Simulation summary

Task: estimate the DFT-r2SCAN result for ScCuGa (Pnma).
Answer: conventional cell volume 196.3 Å³ and number of atoms in the cell 12

Q: What does PBE+D3(BJ) give for Al4As3P (P-43m, cubic)?
A: The cell volume is 176.7 Å³ and the number of formula units Z is 1.

Task: estimate the r2SCAN+rVV10 result for Ti3Ta2NbMn3Ru3 (Cmm2).
Answer: cell volume (24 atoms) 341.4 Å³

Q: What does r2SCAN+rVV10 give for InAl4Sb5 (Imm2, orthorhombic)?
A: The cell volume is 603.8 Å³ and the number of formula units Z is 2.

Q: What does r2SCAN+rVV10 give for LiCoSn4 (I4/mcm, tetragonal)?
A: The conventional cell volume (Z = 4) is 475.2 Å³ and the volume per atom is 19.80 Å³.

Q: What does DFT-HSE06 give for strontium hexafluorozirconate (Fm-3m, cubic)?
A: The unit cell volume is 699.2 Å³ and the number of formula units Z is 4.

Task: estimate the HSEsol result for MgTe2O5 (Pbcn, orthorhombic).
Answer: volume of the unit cell 452.5 Å³ and number of formula units Z 4

Q: What does r2SCAN+U give for CuMn2F6 (P-1)?
A: The unit cell volume is 224.1 Å³ and the number of formula units Z is 2.